First-principles data

1. triclinic Zn3V2 [P-1]: r²SCAN (remark: doubtful) cell volume V 68.43 Å³, number of formula units Z 1
2. hexagonal nickel selenide: PBEsol cell volume V (4 atoms) 58.95 Å³, volume per atom 14.74 Å³
3. orthorhombic PdMn6Fe [Pmm2]: MACE-MPA-0 (machine-learned potential) cell volume V 95.11 Å³, number of formula units Z 1, volume per atom 11.89 Å³
4. orthorhombic Ir10VTa [Imm2]: PBEsol cell volume V 340.7 Å³, number of atoms in the cell 24
5. orthorhombic Cu5Mo [Cmmm]: EAM (force field) (remark: doubtful: it relaxed to a cell whose proportions differ from the given one's by over 8%) cell volume V (Z = 2) 160.6 Å³
6. Mo [Im-3m]: AM05 cell volume V (2 atoms) 30.74 Å³
7. hexagonal potassium chromite [P63/mmc]: r2SCAN+U cell volume V (Z = 2) 95.84 Å³
8. Ti4Mn4Co4Sn3Ge [P-43m]: r2SCAN+rVV10 cell volume V (16 atoms) 210.2 Å³
9. tetragonal TiHfCN [I41md]: r2SCAN+SOC cell volume V (16 atoms) 176.0 Å³
10. trigonal GaIn2La3 [P-3m1]: r2SCAN+D3(BJ) cell volume V (6 atoms) 174.4 Å³
11. hexagonal Be2SrNaGe2 [P63/mmc]: r²SCAN cell volume V (12 atoms) 249.1 Å³, volume per atom 20.76 Å³
12. tetragonal Ir4VNb3 [I4/mmm]: PBEsol cell volume V (16 atoms) 240.7 Å³, volume per atom 15.04 Å³
13. ScS [P63/mmc]: r2SCAN+rVV10 cell volume V (4 atoms) 71.44 Å³
14. Al3AsSb2 [I-4m2]: WC cell volume V (Z = 2) 323.4 Å³
15. orthorhombic ZnHgSe2 [Pna21]: Stillinger-Weber (force field) cell volume V 405.3 Å³, number of formula units Z 4
16. monoclinic Sn8PaCr8As7O48 [C2]: r2SCAN+U cell volume V 1528 Å³, number of atoms in the cell 144
17. monoclinic TiCu3CsSe4 [P21/m]: r²SCAN cell volume V (18 atoms) 449.6 Å³
18. trigonal Hg5PbS6 [P3m1]: PET-OMat-S (machine-learned potential) cell volume V (Z = 1) 340.3 Å³, volume per atom 28.36 Å³
19. MnFe3Co2 [Cmmm]: PBEsol cell volume V (Z = 2) 131.8 Å³, volume per atom 10.99 Å³
20. LuCu3S3 [R-3]: HSE06 cell volume V (hexagonal axes) 732.9 Å³, number of atoms in the cell 42
21. monoclinic Zn2HgMgS3Se [Cm]: HSE06 cell volume V 366.1 Å³, number of formula units Z 2
22. TaRuRhAl [I-4m2]: r2SCAN+SOC cell volume V 117.4 Å³, number of formula units Z 2
23. tetragonal Rh12Mn3Cr [P4/mmm]: r²SCAN cell volume V 218.7 Å³, number of formula units Z 1, volume per atom 13.67 Å³
24. orthorhombic cobalt digermanide [Cmce]: r²SCAN cell volume V (Z = 8) 338.9 Å³, volume per atom 14.12 Å³
25. Cu2Cr3NbS8 [R-3m]: HSE12 cell volume V (hexagonal axes, 42 atoms) 746.2 Å³
26. rhombohedral K2As [R-3m]: HSE06 cell volume V (hexagonal axes) 614.9 Å³, number of formula units Z 6
27. monoclinic GaIn2Cd3Sb3S3 [Cm]: PBEsol cell volume V 687.8 Å³, number of formula units Z 2
28. monoclinic WTa [P21/m]: LDA cell volume V 64.80 Å³, number of formula units Z 2
29. chalcopyrite silver indium selenide [I-42d]: rev-vdW-DF2 cell volume V (Z = 4) 452.5 Å³
30. tetragonal CdBeSi2P4 [I-4]: PET-MAD-S 1.6 (machine-learned potential) cell volume V 303.7 Å³, number of formula units Z 2
31. Sn9Si16O30S20 [P-1]: r2SCAN+rVV10 cell volume V 1366 Å³, number of atoms in the cell 75
32. hexagonal CdMgAsCl [P-6m2]: PET-OMAD-S (machine-learned potential) cell volume V (Z = 1) 100.1 Å³